Computed values

crystal; symmetry; functional; result
MnGeO4; #65; r²SCAN; "unit cell volume 111.2 Å³; number of atoms in the cell 12"
Hf3CrN4 (hafnium chromium nitride); #166; SevenNet-l3i5 (machine-learned potential); "volume of the unit cell (hexagonal axes) 262.3 Å³; number of atoms in the cell 24"
Nb2NiAl3 intermetallic; #194; r²SCAN; unit cell volume (Z = 2) 177.0 Å³
Ca2PoTe; P4/mmm; LDA; "unit cell volume 125.4 Å³; number of formula units Z 1"